| formula | space group | system | theory | result |
|---|---|---|---|---|
| Sn<sub>2</sub>Ag<sub>3</sub>Ge<sub>3</sub>P<sub>6</sub> | No. 217 | (100) facet, a half layer of Ge termination above 2 Sn, from the bulk band edges | DFT-r2SCAN | surface ionization energy 4.60 eV |
| MgCN2 | - | (11-20) film, about 8 Å thick, with Ba for the outermost Mg | DFT-r2SCAN | ionization energy 2.67 eV |
| ordered Ga<sub>0.75</sub>Al<sub>0.25</sub>Sb | No. 215 | (210) facet, a half layer of Sb termination above 2 Ga, from the bulk band edges | DFT-HSE06 | surface ionization energy 4.74 eV |
| Fe<sub>2</sub>SrOS<sub>2</sub> | No. 59 | (021) facet, S termination above FeO, S and Fe, from the bulk band edges | DFT-HSE06 | surface ionization energy 5.46 eV |